First-principles data

Cd2SeTe (P-4m2)
functional: PBEsol on HSE06 bands + SOC
isotropically averaged electron mobility μ_e at 300 K: 966.9 cm² V⁻¹ s⁻¹
ab-plane electron mobility μ_e at T = 300 K: 957.0 cm² V⁻¹ s⁻¹
c-axis electron mobility at 300 K: 986.7 cm² V⁻¹ s⁻¹
μ_p at 300 K (isotropic average): 81.19 cm² V⁻¹ s⁻¹
hole drift mobility μ_p (⊥ c, T = 300 K): 92.77 cm² V⁻¹ s⁻¹
mobility of holes in the c direction at 300 K: 58.05 cm² V⁻¹ s⁻¹

GeSi2 (I-4m2), +1.2% uniaxial strain along [001]
functional: PBEsol on HSE06 bands + SOC
remark: doubtful
isotropically averaged electron mobility μ_e at 300 K: 1424 cm² V⁻¹ s⁻¹
electron mobility parallel to the applied stress at 300 K: 1915 cm² V⁻¹ s⁻¹
mean electron mobility transverse to the applied stress at 300 K: 1178 cm² V⁻¹ s⁻¹